DFT-r2SCAN run on ZrRb₂Si₂O₇ in P2₁/m, monoclinic finished: energy above the ground-state hull = 0.0 meV atom⁻¹, cohesive energy = 6.08 eV/atom, density = 4.05 g/cm3 [measured: ZrRb2Si2O7 (phase not stated): density 3.84 g/cm³]
HSE06 with spin–orbit coupling run on copper zinc tin sulphide in P4̄2m, tetragonal, holes finished: (PF/τ)_max (300 K) = 15 ×10¹⁰ W/(m K² s), (PF/τ)_max (600 K) = 45 ×10¹⁰ W/(m K² s), (PF/τ)_max (900 K) = 79 ×10¹⁰ W/(m K² s)